DFT results

Boltzmann equation in r2SCAN+U run on La4MgMo2O12 (space group C2/m), temperature: 300 finished: r2SCAN+U BTE mode-averaged phonon linewidth normalized by frequency at room temperature = 8.50 %